Task: estimate the HSE06 result for MnPdO4 (space group P-1).
Answer: net magnetic moment 0.00 μB per formula unit

Task: estimate the PBE result for tetragonal As1 La1 Pt1 (space group I4/mmm).
Answer: net magnetic moment 0.00 μB per formula unit

Task: estimate the PBEsol result for orthorhombic Ga1 Mn5 (space group Cmmm) (remark: other calculations of this phase find no net moment).
Answer: net magnetic moment 3.40 μB per formula unit

Q: What does r2SCAN give for orthorhombic Rh2 Si2 Y3 (space group Pbcm)?
A: The net magnetic moment is 0.62 μB per formula unit.

Q: What does r2SCAN give for tetragonal C5 Hf4 Y1 (space group I4/m)?
A: The net magnetic moment is 0.00 μB per formula unit.

Task: estimate the PBE result for Mn5Ga2C3 (space group R3m).
Answer: net magnetic moment 0.00 μB per formula unit

Q: What does optB86b-vdW give for TaHSe2 (space group R3m)?
A: The net magnetic moment is 0.00 μB per formula unit.

Task: estimate the PBE result for rhombohedral Ag6 Er1 Y1 (space group R$\bar{3}$m) (remark: another spin order may be lower).
Answer: net magnetic moment 2.39 μB per formula unit

Task: estimate the r2SCAN result for triclinic Mn1 S4 V2 (space group P$\bar{1}$) (remark: not the ground state).
Answer: net magnetic moment 0.00 μB per formula unit

Q: What does HSE06 give for hexagonal Li2 Pt1 (space group P6/mmm)?
A: The net magnetic moment is 0.00 μB per formula unit.

Q: What does MGGAC give for tetragonal Bi2 Gd1 Ni1 (space group P4/nmm) (remark: another spin order may be lower)?
A: The net magnetic moment is 7.12 μB per formula unit.

Q: What does PBEsol give for cubic Co1 In1 Pd1 Sc1 (space group F$\bar{4}$3m) (remark: other calculations of this phase find no net moment)?
A: The net magnetic moment is 0.87 μB per formula unit.

Q: What does LDA give for tetragonal Ga2 Mg1 Mn1 Ru4 (space group P4/mmm) (remark: other calculations of this phase find no net moment)?
A: The net magnetic moment is 2.04 μB per formula unit.

Q: What does r2SCAN give for NaSi10As4 (space group C2/m)?
A: The net magnetic moment is 0.00 μB per formula unit.

Q: What does r2SCAN give for tetragonal Co2 Pt5 Zr1 (space group I4/mmm) (remark: another spin order may be lower)?
A: The net magnetic moment is 5.07 μB per formula unit.

Task: estimate the r2SCAN result for MnFe2Al3 (space group P4/mmm).
Answer: net magnetic moment 3.64 μB per formula unit